DFT results

crystal & space group & case & theory & paramagnet's gap by DMFT [eV] & mass enhancement by DMFT & electronic heat capacity coefficient γ by DMFT, per formula unit [mJ/(mol K²)] & paramagnet's largest lasting local moment along one axis by DMFT [μB] & largest instantaneous local moment along one axis by DMFT [μB] \\
\hline
V5Fe4B2 & Cmmm & j: 0.4, double counting: fixed, bands: r2scan, kelvin: 600 & r²SCAN+DMFT at 600 K with J = 0.4 eV and a fixed double counting, paramagnetic & 0.0 & 1.46 & 70.5 & 0.43 & 1.75 \\